DFT results

compound	space group	functional	single-layer total magnetization [μB per formula unit]	overall nucleus-to-nucleus thickness of the 2D sheet [Å]	layer strain upon isolation from the bulk [%]	center-to-center distance between adjacent layers in the bulk [Å]	minimum interlayer atom–atom distance [Å]
Fe2NbTe3	P21/m, monoclinic	r2SCAN+rVV10	4.78	3.97	0.0	7.11	3.90